Simulation summary

With GGA-PBEsol, we obtain for Ti2Sn3C5 (R3m) (remark: doubtful) a lattice thermal conductivity parallel to c (300 K) of 19.48 W m-1 K-1.
With r2SCAN meta-GGA, we obtain for orthorhombic MgGaSnS4 (Imma, no. 74) a width of the photon-energy range with hyperbolic dispersion of 0.33 eV and an average interband ε₂ between 800 and 2500 nm of 0.95.
With r2SCAN meta-GGA, we obtain for tetragonal ScHfTi2As2 (I4mm, no. 107) (remark: metallic, and in good metals electrons carry most of the heat) a K/μ of 1.65, a longitudinal sound velocity of 5.65 km s⁻¹, a shear wave velocity of 3.27 km s⁻¹, a Debye-averaged speed of sound of 3.63 km s⁻¹, a Debye temperature TD of 416 K and a minimum lattice contribution to the thermal conductivity of 1.0 W m-1 K-1.
Calculations on orthorhombic La2ZnS4 (Pnma, no. 62) with r2SCAN+rVV10 yield a lattice vibrational free energy at 50 K of 32 meV per atom, a lattice vibrational free energy at 100 K of 27 meV per atom, a lattice vibrational free energy at 200 K of 8 meV per atom, a lattice vibrational free energy at 298 K of -23 meV per atom, a lattice vibrational free energy at 600 K of -159 meV per atom and a lattice vibrational free energy at 1000 K of -398 meV per atom.
With r2SCAN meta-GGA, we obtain for chalcopyrite AgGaSe2 a maximum phonon frequency of 263 cm-1, an ωLO,max at Γ of 263 cm-1, an average phonon frequency of 138 cm-1, a Debye temperature θD from the average phonon frequency of 264 K, a maximum phonon gap of 30 cm-1 and a vibrational zero-point energy of 25.6 meV per atom. As measured, it has a Debye temperature of 156 K (chalcopyrite).
Calculations on triclinic C2H6NI2 (P-1, no. 2) with r2SCAN+rVV10 yield a hydrostatic pressure coefficient of the energy gap of -42.3 meV/GPa, a theoretical volumetric deformation potential of the energy gap of 0.55 eV, a theoretical direct-gap volume deformation potential aV of 0.82 eV and a K of 12.9 GPa.
With r2SCAN+rVV10, we obtain for tetragonal Sr4BiAs2 (I-42d, no. 122) a Bi 6s electron count per atom (filled states) of 1.8, an EF-referenced center of mass of the occupied Bi 6s partial DOS of -9.72 eV, a Bi 6p electron count per atom (filled states) of 4.7, an EF-referenced center of mass of the occupied Bi 6p partial DOS of -0.99 eV, an As 4s electron count per atom (filled states) of 1.8 and an EF-referenced center of mass of the occupied As 4s partial DOS of -9.13 eV.
Calculations on YMgCo4 (F-43m) with r2SCAN meta-GGA yield a DOS(EF) of 1.08 per eV per atom.
With r2SCAN meta-GGA, we obtain for orthorhombic Ca2NiRhGe4 (Amm2, no. 38) a ρλ product along the least favorable axis of 20.3 ×10⁻¹⁶ Ω m².
Calculations on SiGe(110) grown on argon(111), coincidence cell 2 with r2SCAN+rVV10 with HSE06 band edges yield a VBO (film relative to the substrate) of 6.26 eV and a CBO (film relative to the substrate) of -3.14 eV.
Calculations on the neutral Si vacancy in tetragonal La4Si2O7Se3 (I41/amd, no. 141) (Si-rich) with r2SCAN meta-GGA yield a formation energy before relaxation of 15.14 eV and a total moment difference (final − initial) of 0.0 μB.
Calculations on LaBN2 (R-3m) (-2.25% biaxial strain in the (10-10) plane) with GGA-PBEsol yield a strain energy per atom of 10.49 meV per atom and a ⟨σ∥⟩ (tension positive) of -4.474 GPa.
Calculations on Sc3ZrC3O (Pm-3m) with r2SCAN meta-GGA yield a room-temperature resistivity of 19.6 μΩ-cm.
Calculations on orthorhombic RaLuCuSe3 (Cmcm, no. 63) with r2SCAN+rVV10 yield a convex hull distance ΔE_hull of 0.0 meV per atom, a cohesive energy (E_coh) of 4.85 eV atom⁻¹, a mass per unit volume of 7.58 g/cm³ and a heat of formation with spin-orbit effects included of -1.768 eV atom⁻¹.
With r2SCAN meta-GGA, we obtain for tetragonal V2FeNi (P4/mmm, no. 123) a V atomic magnetic moment μ(V) of 1.45 μB, a Fe atomic magnetic moment μ(Fe) of -2.34 μB and a Ni atomic magnetic moment μ(Ni) of 0.52 μB.
With HSE06 hybrid DFT, we obtain for monoclinic BaMn2O4 (P21/m, no. 11) a theoretical lowest direct bandgap of 3.06 eV.
Calculations on tetragonal SrZnSi (I41md, no. 109) with DFT-LDA (remark: doubtful: it includes the strain energy of another functional's geometry) yield an enthalpy of formation of -0.40 eV atom⁻¹.
Calculations on orthorhombic LiAgAl2Sn2Se8 (Imm2, no. 44) (+1% strain applied along the [001] axis) with evGW0@PBEsol yield an onset of the high-absorption region (α ≥ 10/μm) of 2.724 eV, an optical reflectivity at a wavelength of 589 nm of 24.41 %, a real part of the complex refractive index at 589 nm of 2.903, an imaginary part of the refractive index at 589 nm of 0.356, a real part of the complex refractive index at 193 nm of 2.124 and an imaginary part of the refractive index at 193 nm of 2.312.
Calculations on trigonal Mg5CdS6 (P31m, no. 157) with r2SCAN+rVV10 yield a bulk modulus B0 of 61 GPa.
With r2SCAN meta-GGA, we obtain for cubic YOF (F-43m) (at 600 K) a frequency at which the normalised accumulated lattice thermal conductivity for 100 nm crystallites reaches 50% of 140 cm-1 and a frequency at which the normalised accumulated lattice thermal conductivity for 100 nm crystallites reaches 90% of 331 cm-1.
With r2SCAN meta-GGA, we obtain for the (110) surface of cubic Nb2MoCo (Fm-3m, no. 225) (d_slab = 8.8 Å) a magnetic moment per atom of 0.30 μ_B/atom.
With r2SCAN+rVV10, we obtain for monoclinic CaAu2Bi2 (P21/m, no. 11) a ρλ product along the least favorable axis of 96.9 ×10⁻¹⁶ Ω m².
With HSE06 hybrid DFT, we obtain for Li2TlAsS4 (I-42m) (+1% biaxial strain in the (100) plane) an onset of the high-absorption region (α ≥ 10/μm) of 3.715 eV, an optical reflectivity at a wavelength of 589 nm of 17.02 %, a real part of the complex refractive index at 589 nm of 2.404, an imaginary part of the refractive index at 589 nm of 0.000, a real part of the complex refractive index at 193 nm of 2.291 and an imaginary part of the refractive index at 193 nm of 1.251.
With mBEEF, we obtain for In4SeS2 (R-3m) (remark: doubtful: it includes the strain energy of another functional's geometry) an enthalpy of formation of -0.35 eV atom⁻¹.